Calculated properties

matlockite-type SrBrF [P4/nmm]
functional: HSE06
calculated Eg: 6.5 eV

orthorhombic MnCrO4 [Pca2_1]
functional: r2SCANh
calculated Eg: 1.3 eV